With hybrid DFT (HSE06), we obtain for PtMgLaGe2 (space group I-4m2) (on the lattice of SrMgPtGe2) an electronic density of states near the Fermi level (within about 0.2 eV) of 0.201 states/eV per atom.
Calculations on GaCe (space group R-3m) with DFT (r2SCAN) yield an electronic density of states near the Fermi level (within about 0.2 eV) of 1.084 states/eV per atom, an average Fermi velocity of 3.999 10⁵ m/s and a total-energy difference E − E_Cmcm of 300.9 meV/atom.
Calculations on In4AsSb3 (space group P3m1) with vdW-DF yield an electronic density of states near the Fermi level (within about 0.2 eV) of 0.058 states/eV per atom.
With DFT (LDA), we obtain for Pd7Co2 (space group P-31m) an electronic density of states near the Fermi level (within about 0.2 eV) of 1.184 states/eV per atom, a spin polarization P close to the Fermi level of -56.80 % and a maximum local spin moment of 2.079 μB.
Calculations on Ir2Ti (space group Cmmm) with r²SCAN+D3(BJ)-ATM yield an electronic density of states near the Fermi level (within about 0.2 eV) of 0.565 states/eV per atom.
Calculations on Zn2ScLa (space group Fm-3m) with vdW-DF3-opt1 (remark: doubtful: the average over energy may be far from the value at the Fermi level itself, and can even change the other way) yield an electronic density of states near the Fermi level (within about 0.2 eV) of 1.204 states/eV per atom.
Calculations on ZnPd3Fe2 (space group P4/mmm) with DFT (r2SCAN) yield an electronic density of states near the Fermi level (within about 0.2 eV) of 0.501 states/eV per atom, a spin polarization P close to the Fermi level of -55.34 % and a maximum local spin moment of 3.324 μB.
Calculations on TaNb4 (space group I4/mmm) (on the lattice of TaMo4) with DFT (r2SCAN) yield an electronic density of states near the Fermi level (within about 0.2 eV) of 1.249 states/eV per atom, an isotropically averaged Drude plasma energy of 9.305 eV, an unscreened plasma energy in the basal plane of 9.461 eV, a free-carrier plasma energy in the c direction of 8.985 eV, an orientation-averaged ρλ product of 3.989 10⁻¹⁶ Ω m² and a ρλ perpendicular to the c-axis of 3.819 10⁻¹⁶ Ω m².
With DFT (LDA), we obtain for ordered GaAs0.4Sb0.6 (space group R3m) an electronic density of states near the Fermi level (within about 0.2 eV) of 0.033 states/eV per atom.
Calculations on ReMoS2Se2 (space group R3m) with vdW-DF-cx yield an electronic density of states near the Fermi level (within about 0.2 eV) of 0.664 states/eV per atom.
With LAK, we obtain for niobium subcarbide (Nb2C) (space group P-3m1) an electronic density of states near the Fermi level (within about 0.2 eV) of 0.288 states/eV per atom and an average Fermi velocity of 3.764 10⁵ m/s.
With HSE12s, we obtain for TaWTiC3 (space group R3) an electronic density of states near the Fermi level (within about 0.2 eV) of 0.699 states/eV per atom.
With HSE06+D3(BJ), we obtain for vanadium disulfide (VS2) (space group R-3m) (+1.6% biaxial strain in the (0001) plane, other dimensions held) an electronic density of states near the Fermi level (within about 0.2 eV) of 0.044 states/eV per atom, a spin polarization P close to the Fermi level of -99.94 %, a maximum local spin moment of 1.096 μB, an E(ε) − E(0) of 11.26 meV/atom and a mean in-plane stress σ∥ (positive = tensile) of -4.333 GPa.
Calculations on PtTi (space group P4/mmm) with DFT (PBEsol) yield an electronic density of states near the Fermi level (within about 0.2 eV) of 0.992 states/eV per atom and an average Fermi velocity of 4.194 10⁵ m/s.
With BEEF-vdW, we obtain for In2Pd4Mg3 (space group P-3m1) (on the lattice of Mg3Pd4Al2) an electronic density of states near the Fermi level (within about 0.2 eV) of 0.346 states/eV per atom.
Calculations on Ag3BiSe4 (space group C2/m) with DFT (r2SCAN) yield an electronic density of states near the Fermi level (within about 0.2 eV) of 0.378 states/eV per atom.
Calculations on Ag3Te2 (space group P-3m1) with DFT (r2SCAN) yield an electronic density of states near the Fermi level (within about 0.2 eV) of 0.415 states/eV per atom, an isotropically averaged Drude plasma energy of 3.869 eV, an unscreened plasma energy in the basal plane of 4.121 eV, a free-carrier plasma energy in the c direction of 3.309 eV, an orientation-averaged ρλ product of 21.97 10⁻¹⁶ Ω m² and a ρλ perpendicular to the c-axis of 19.82 10⁻¹⁶ Ω m².
With vdW-DF-cx, we obtain for SnPd2Lu (space group Fm-3m) an electronic density of states near the Fermi level (within about 0.2 eV) of 0.442 states/eV per atom and an average Fermi velocity of 5.784 10⁵ m/s.
With DFT (PBEsol), we obtain for Cd2Al2Ba (space group I4/mmm) an electronic density of states near the Fermi level (within about 0.2 eV) of 0.421 states/eV per atom, a Hill-averaged shear modulus GH of 22.68 GPa, a VRH-averaged elastic modulus E of 59.02 GPa, a C11 of 84.39 GPa, a C12 of 16.80 GPa and a C13 of 42.60 GPa.
Calculations on ZnPtBa (space group P63/mmc) with hybrid DFT (HSE06) yield an electronic density of states near the Fermi level (within about 0.2 eV) of 0.360 states/eV per atom, a Hill-averaged shear modulus GH of 22.29 GPa, a VRH-averaged elastic modulus E of 58.68 GPa, a C11 of 94.84 GPa, a C12 of 54.55 GPa and a C13 of 35.02 GPa.
Calculations on rock salt cobalt mononitride with DFT (LDA) yield an electronic density of states near the Fermi level (within about 0.2 eV) of 1.554 states/eV per atom, an average Fermi velocity of 1.949 10⁵ m/s, a spin polarization P close to the Fermi level of -33.02 % and a maximum local spin moment of 0.199 μB.
With DFT (r2SCAN), we obtain for Mn4NbTi3 (space group Pmmm) (+6.75% shear strain between [010] and [100]) an electronic density of states near the Fermi level (within about 0.2 eV) of 0.954 states/eV per atom, an E(ε) − E(0) of 10.81 meV/atom and a stress in shear of 3.930 GPa.
Calculations on In3Ir4Fe (space group P4/mmm) with PBEsol+SOC yield an electronic density of states near the Fermi level (within about 0.2 eV) of 0.514 states/eV per atom, a maximum local spin moment of 3.105 μB and a magnitude of the largest atomic orbital magnetic moment of 0.119 μB.
Calculations on NbW2HfSi4 (space group Pm) with DFT (PBEsol) yield an electronic density of states near the Fermi level (within about 0.2 eV) of 0.424 states/eV per atom, a Hill-averaged shear modulus GH of 109.5 GPa, a VRH-averaged elastic modulus E of 278.9 GPa, a Poisson's ratio (Voigt–Reuss–Hill average) of 0.273, a longitudinal wave speed cL in a polycrystal of 5.803 km s⁻¹ and a vt (polycrystal) of 3.243 km s⁻¹.
Calculations on Zn4Au5Ge (space group P4/mmm) (at 4 GPa) with DFT (r2SCAN) yield an electronic density of states near the Fermi level (within about 0.2 eV) of 0.217 states/eV per atom.
With DFT (r2SCAN), we obtain for NbHf2Si2Ge (space group Cmmm) (on the lattice of Hf2VSi2Ge) (remark: doubtful) an electronic density of states near the Fermi level (within about 0.2 eV) of 0.421 states/eV per atom.
Calculations on CuAu (space group Pmma) with DFT (LDA) yield an electronic density of states near the Fermi level (within about 0.2 eV) of 0.279 states/eV per atom and an average Fermi velocity of 10.43 10⁵ m/s.
With DFT (r2SCAN), we obtain for MoPtSe4 (space group P-6m2) an electronic density of states near the Fermi level (within about 0.2 eV) of 0.518 states/eV per atom.
With DFT (PBEsol), we obtain for Au2La3 (space group I4/mmm) an electronic density of states near the Fermi level (within about 0.2 eV) of 0.933 states/eV per atom, a Hill-averaged shear modulus GH of 20.06 GPa, a VRH-averaged elastic modulus E of 52.78 GPa, a C11 of 84.80 GPa, a C12 of 43.02 GPa and a C13 of 34.33 GPa.
With BLYP, we obtain for InCu3O2 (space group R-3m) (at 5 GPa) an electronic density of states near the Fermi level (within about 0.2 eV) of 0.093 states/eV per atom.
With mBEEF, we obtain for TaNbCu3Al3 (space group P4mm) (-1.5% biaxial strain in the (001) plane) an electronic density of states near the Fermi level (within about 0.2 eV) of 0.493 states/eV per atom.
With MS0, we obtain for GaIrFeHf(110) (space group F-43m) (4.3 Å film) an electronic density of states near the Fermi level (within about 0.2 eV) of 0.665 states/eV per atom, a spin polarization P close to the Fermi level of -36.32 % and a maximum local spin moment of 2.328 μB.